crystal  space group  functional  remark  result
Ga₄CrGe  C2/m  r²SCAN  -  volume of the conventional unit cell 2681 Å³; number of atoms in the cell 144
GaInCu₂S₄  I-4  PET-OMAD-S (machine-learned potential)  -  volume of the conventional unit cell 311.9 Å³; number of formula units Z 2; volume per atom 19.49 Å³
Hg₃MgTe₄  P-43m  AM05  -  volume of the conventional unit cell 278.1 Å³; number of formula units Z 1
PtTh₂C₂  I4/mmm  r²SCAN  -  volume of the conventional unit cell (Z = 2) 183.3 Å³
Ga3N2As  Imm2  PET-OMat-S (machine-learned potential)  -  volume of the conventional unit cell (12 atoms) 179.9 Å³; volume per atom 14.99 Å³
Fe₃Mn  Pm-3n  GGA-PBEsol  doubtful  volume of the conventional unit cell 86.60 Å³; number of formula units Z 2
SnZnCu₂Se₂S₂  Fmm2  r²SCAN  -  volume of the conventional unit cell (32 atoms) 684.2 Å³; volume per atom 21.38 Å³
Ge₄SSe₃  Pmmm  SevenNet-0 (machine-learned potential)  -  volume of the conventional unit cell 180.0 Å³; number of atoms in the cell 8; volume per atom 22.50 Å³
TaP (tantalum phosphide)  P-6m2  r²SCAN  -  volume of the conventional unit cell 31.57 Å³; number of atoms in the cell 2; volume per atom 15.78 Å³
ZrTiV4Ge4  P4/m  PET-OMat-S (machine-learned potential)  -  volume of the conventional unit cell 154.2 Å³; number of atoms in the cell 10
Ga2AlSb3  P3m1  r²SCAN  -  volume of the conventional unit cell (6 atoms) 174.7 Å³
NbCo2  Immm  optB88-vdW  -  volume of the conventional unit cell 78.16 Å³; number of formula units Z 2
Sn4S3Se3Te2  Pm  MACE-MPA-0 (machine-learned potential)  doubtful: it relaxed to a cell whose proportions differ from the given one's by over 8%  volume of the conventional unit cell 355.6 Å³; number of formula units Z 1
Mn₂KO₄  P1  r²SCAN+U  -  volume of the conventional unit cell (7 atoms) 94.29 Å³
InN (indium nitride)  P6₃/mmc  GFN1-xTB (tight binding)  -  volume of the conventional unit cell (Z = 2) 60.77 Å³
Ni₃Pt₃P₂  P-4m2  GGA-PBEsol  -  volume of the conventional unit cell (Z = 1) 101.2 Å³
HfZrSe2S2  P3m1  r²SCAN+rVV10  -  volume of the conventional unit cell 144.0 Å³; number of formula units Z 1
NiBa₂O₄  I4/mmm  r²SCAN+U  -  volume of the conventional unit cell 206.9 Å³; number of formula units Z 2; volume per atom 14.78 Å³
V₄Mo  I4/m  GGA-PBEsol  -  volume of the conventional unit cell (10 atoms) 134.8 Å³
Sc2S  P63mc  HSE  -  volume of the conventional unit cell (Z = 2) 123.0 Å³
B1-molybdenum mononitride  Fm-3m  r²SCAN  -  volume of the conventional unit cell 81.17 Å³; number of formula units Z 4
PtIrKSb₂  P4/nmm  r²SCAN  -  volume of the conventional unit cell (Z = 2) 256.4 Å³; volume per atom 25.64 Å³
Al₃FeTi₂  P6₃/mmc  r²SCAN  -  volume of the conventional unit cell (12 atoms) 180.5 Å³; volume per atom 15.04 Å³
ZnBe₂Zr₂  P4/mbm  r²SCAN  -  volume of the conventional unit cell 154.4 Å³; number of formula units Z 2